Computed values

Q: What does perturbation theory (r2SCAN) give for RaTaNbSe4 [#57] (temperature: 600, bands: hse06, carriers: holes, doping: 19)?
A: The high-frequency dielectric constant used as input to AMSET is 12.2.

Task: estimate the perturbation theory (r2SCAN) result for Ta2Pt3Se8 [#55].
Answer: high-frequency dielectric constant used as input to AMSET 11.6

Q: What does perturbation theory (r2SCAN) give for AgCuZnSiSe4 [#82]?
A: The high-frequency dielectric constant used as input to AMSET is 8.0.

Task: estimate the perturbation theory (r2SCAN) result for AgZn2GaS4 [#121].
Answer: high-frequency dielectric constant used as input to AMSET 5.9

Task: estimate the perturbation theory (r2SCAN) result for AlGeTe3 [#162].
Answer: high-frequency dielectric constant used as input to AMSET 10.5

Q: What does perturbation theory (r2SCAN) give for BiInTe [#62]?
A: The high-frequency dielectric constant used as input to AMSET is 14.5.

Task: estimate the perturbation theory (r2SCAN) result for MgZn3Se4 [I-42m].
Answer: high-frequency dielectric constant used as input to AMSET 5.8

Task: estimate the perturbation theory (r2SCAN) result for copper aluminum ditelluride [#122].
Answer: high-frequency dielectric constant used as input to AMSET 8.6

Task: estimate the perturbation theory (r2SCAN) result for Cd2SnGeP4 [#82].
Answer: high-frequency dielectric constant used as input to AMSET 10.8

Q: What does perturbation theory (r2SCAN) give for CuBSeS [#9]?
A: The high-frequency dielectric constant used as input to AMSET is 8.4.